{"formula": "hexagonal Zn4CuCa", "sg": "P-6m2", "xc": "PBEsol", "ΔEf [eV atom⁻¹]": -0.23}
{"formula": "orthorhombic VPSe", "sg": "Immm", "xc": "r2SCAN", "remark": "doubtful", "lowest q = 0 optical phonon frequency ν_opt (minus sign if imaginary) [1/cm]": 154.9}
{"formula": "HfSi3O8", "sg": "Immm", "xc": "PBEsol", "D_calc [g cm⁻³]": 5.982, "average nearest-neighbor distance [angstrom]": 1.808, "lattice parameter along the a axis [angstrom]": 5.693, "lattice constant b [angstrom]": 6.037, "c [angstrom]": 6.313, "mean Si–neighbor distance (6 nearest neighbors) [angstrom]": 1.825}
{"formula": "tetragonal AuNb4Ta5", "sg": "P4/mmm", "xc": "r2SCAN", "Ta 5d orbital occupancy per atom": 3.9, "centroid of the occupied Ta 5d PDOS (EF = 0) [eV]": -1.78, "Nb 4d orbital occupancy per atom": 4.3, "centroid of the occupied Nb 4d PDOS (EF = 0) [eV]": -1.76, "Au 5d orbital occupancy per atom": 9.4, "centroid of the occupied Au 5d PDOS (EF = 0) [eV]": -5.64}
{"formula": "rhombohedral SnGe3S2Se2", "sg": "R3m", "xc": "LDA", "lowest q = 0 optical phonon frequency ν_opt (minus sign if imaginary) [1/cm]": 55.62}
{"formula": "monoclinic AuRbS3", "sg": "C2/c", "xc": "r²SCAN+rVV10 shifted to the HSE06 gap", "long-wavelength limit of the optical refractive index n∞": 2.29, "ion-clamped dielectric constant": 5.24, "n at 589 nm": 2.44, "long-wavelength birefringence": 0.368, "birefringence value (Δn) at λ = 589 nm": 0.459, "Abbe number": 9.7}
{"formula": "orthorhombic AlPd5Sc2", "sg": "Pbam", "xc": "LDA", "N(E) within ~0.4 eV of EF [states/eV per atom]": 0.544}
{"formula": "rhombohedral MoBaF6", "sg": "R-3m", "xc": "PBEsol", "mean atomic volume [Å³ per atom]": 14.7}